DFT results

## ScV2O6 in Cm
GW (G0W0 from r2SCAN) results
distance between the two spins' valence tops: 3.14 eV
distance between the two spins' conduction bottoms: 0.12 eV
quasiparticle weight at valence top: 0.66
quasiparticle weight at conduction bottom: 0.68